Within r2SCAN, LaMn2GeC (Cmcm) is found to have an E_form of -0.39 eV/atom.
Mg2Ga8Al (#123) was studied in r2SCAN, where its Im ε_inter at ħω = 0.5 eV equals 153, its Im ε_inter at ħω = 0.75 eV equals 110, its Im ε_inter at ħω = 1 eV equals 84, its Im ε_inter at ħω = 1.25 eV equals 51, its Im ε_inter at ħω = 1.5 eV equals 50 and its Im ε_inter at ħω = 2 eV equals 26.